Computed values

[vdW-DF-C09] Cs2CaZn2Se3S (Cm): volume of the unit cell = 488.1 Å³, number of atoms in the cell = 18, volume per atom = 27.12 Å³
[r2SCAN meta-GGA] hexagonal Zr₅CuSb₃ (P6₃/mcm): unit cell volume = 374.0 Å³, number of formula units Z = 2
[r2SCAN meta-GGA] TiMo (Pm-3m): cell volume V (Z = 1) = 31.35 Å³
[SevenNet-0 (machine-learned potential)] tetragonal ordered Fe₂As₀.₅P₀.₅ (P4mm): conventional cell volume = 72.15 Å³, number of atoms in the cell = 6
[HSE06 hybrid DFT] monoclinic MoZr₂N (C2/m): volume of the unit cell = 132.5 Å³, number of atoms in the cell = 8
[r2SCAN meta-GGA] orthorhombic lithium metathiogermanate (Li₂GeS₃) (Imm2): volume of the unit cell = 241.7 Å³, number of formula units Z = 2
[PET-OMat-S (machine-learned potential)] Co3Cu3Sn2 (R3m): unit-cell volume (hexagonal axes, 24 atoms) = 328.2 Å³, volume per atom = 13.68 Å³
[DFT (PBEsol)] PdTl2Br6 (Fm-3m): unit cell volume (Z = 4) = 1029 Å³, volume per atom = 28.59 Å³
[HSE06 hybrid DFT] AuZn5 (P-62m): unit cell volume = 90.32 Å³, number of atoms in the cell = 6, volume per atom = 15.05 Å³
[mBEEF] Ag2HgGeS4 (I-42m): cell volume V = 374.0 Å³, number of formula units Z = 2
[HSEsol] cotunnite-type tin dichloride: cell volume V (Z = 4) = 317.5 Å³
[DFT-LDA] CdZnTe2 (I-42d): unit-cell volume = 484.1 Å³, number of formula units Z = 4, volume per atom = 30.25 Å³
[DFT-LDA] orthorhombic Rb₂ZnSe₂ (Ibam): volume of the conventional unit cell = 600.5 Å³, number of atoms in the cell = 20
[LAK] wulfenite (lead molybdenum oxide): unit cell volume (Z = 4) = 365.8 Å³
[DFT (PBEsol)] Zr2B (C2/m): unit cell volume = 196.4 Å³, number of atoms in the cell = 12
[r2SCAN meta-GGA] CaMgGe (Pnma): unit cell volume = 277.3 Å³, number of atoms in the cell = 12
[r2SCAN+rVV10] cubic Fr₂HgSe (Fm-3m): volume of the unit cell (Z = 4) = 645.9 Å³
[PBE+D3] trigonal ordered Cd₀.₂₅Zn₀.₇₅Se (P3m1): unit cell volume = 196.8 Å³, number of atoms in the cell = 8
[r2SCAN meta-GGA] tetragonal AcRh₂Sn₂ (P4/nmm): unit cell volume (Z = 2) = 226.6 Å³
[DFT-LDA] Zr3SnN (Cmcm): unit cell volume (20 atoms) = 349.9 Å³
[DFT (PBEsol)] tetragonal Ti₂CrZnAl₄ (P4/mmm): volume of the conventional unit cell (8 atoms) = 116.6 Å³
[r2SCAN meta-GGA] orthorhombic Ir₂Ni₁₂CuAg (Cmmm): unit cell volume (Z = 2) = 371.1 Å³
[r2SCAN meta-GGA] Nb2B5 (C2/c): cell volume V = 498.4 Å³, number of atoms in the cell = 56, volume per atom = 8.900 Å³
[HSE06 hybrid DFT] tetragonal AuGaTe₂ (I-42d): unit cell volume = 479.1 Å³, number of formula units Z = 4